Task: estimate the r2SCAN meta-GGA result for TiTaMoMn (F-43m).
Answer: distance between the nearest tantalum and manganese atoms 2.72 Å, distance between the nearest tantalum and molybdenum atoms 2.72 Å and distance between the nearest titanium and molybdenum atoms 2.72 Å

Q: What does r2SCAN meta-GGA give for LaRhCN (No. 129)?
A: The distance between the nearest carbon and nitrogen atoms is 1.37 Å, the distance between the nearest rhodium and carbon atoms is 2.24 Å and the distance between the nearest lanthanum and nitrogen atoms is 2.56 Å.

Q: What does r2SCAN+rVV10 give for Ra3Sb2S8 (No. 164)?
A: The distance between the nearest antimony and sulfur atoms is 2.30 Å and the distance between the nearest radium and sulfur atoms is 3.09 Å.

Task: estimate the r2SCAN meta-GGA result for YPd2Al5 (No. 71).
Answer: distance between the nearest palladium and aluminum atoms 2.43 Å and distance between the nearest yttrium and palladium atoms 3.15 Å

Q: What does r2SCAN meta-GGA give for Sc6AsP3 (No. 11)?
A: The distance between the nearest scandium and phosphorus atoms is 2.52 Å and the distance between the nearest scandium and arsenic atoms is 2.79 Å.

Q: What does r2SCAN meta-GGA give for Sc6GaS5 (No. 12)?
A: The distance between the nearest scandium and gallium atoms is 2.62 Å and the distance between the nearest scandium and sulfur atoms is 2.63 Å.

Q: What does r2SCAN+U give for MnOF (No. 74)?
A: The distance between the nearest manganese and oxygen atoms is 1.87 Å and the distance between the nearest manganese and fluorine atoms is 1.94 Å.

Task: estimate the r2SCAN+rVV10 result for Rb3Bi2UTe6 (C2/m).
Answer: distance between the nearest bismuth and tellurium atoms 3.16 Å, distance between the nearest uranium and tellurium atoms 3.19 Å and distance between the nearest rubidium and tellurium atoms 3.62 Å

Q: What does r2SCAN+U give for titanium sesquioxide (Ti2O3) (No. 71)?
A: The distance between the nearest titanium and oxygen atoms is 1.97 Å.

Task: estimate the r2SCAN meta-GGA result for VW3Mo2 (Cmmm).
Answer: distance between the nearest vanadium and tungsten atoms 2.68 Å, distance between the nearest tungsten and molybdenum atoms 2.68 Å and nearest-neighbour Mo–Mo distance 2.72 Å

Q: What does r2SCAN meta-GGA give for Mg5Au (No. 63)?
A: The distance between the nearest magnesium and gold atoms is 2.78 Å and the nearest-neighbour Mg–Mg distance is 3.00 Å.

Q: What does r2SCAN+U give for Sr2Co2O5 (No. 1)?
A: The distance between the nearest cobalt and oxygen atoms is 1.81 Å and the distance between the nearest strontium and oxygen atoms is 2.41 Å.

Task: estimate the r2SCAN meta-GGA result for Tl2PtS2 (Pbam).
Answer: distance between the nearest platinum and sulfur atoms 2.37 Å and distance between the nearest thallium and platinum atoms 3.01 Å

Q: What does r2SCAN meta-GGA give for La3Zn2As6 (C2/m)?
A: The distance between the nearest zinc and arsenic atoms is 2.46 Å, the nearest-neighbour As–As distance is 2.87 Å and the distance between the nearest lanthanum and arsenic atoms is 3.08 Å.

Q: What does r2SCAN meta-GGA give for Rb3NaMo2O8 (No. 164)?
A: The distance between the nearest molybdenum and oxygen atoms is 1.75 Å, the distance between the nearest sodium and oxygen atoms is 2.43 Å and the distance between the nearest rubidium and oxygen atoms is 2.70 Å.

Q: What does r2SCAN meta-GGA give for CeFe3B2 (Cmmm)?
A: The distance between the nearest iron and boron atoms is 2.10 Å and the distance between the nearest cerium and iron atoms is 2.90 Å.